First-principles data

Formula & Space group & Theory & Result \\
\hline
InAl$_{2}$N$_{2}$As & #156 & PBEsol & volume of the unit cell (Z = 1) 94.48 Å³; volume per atom 15.75 Å³ \\
SrLaCrRuO6 & P2/c & r2SCAN & volume of the unit cell (20 atoms) 239.0 Å³ \\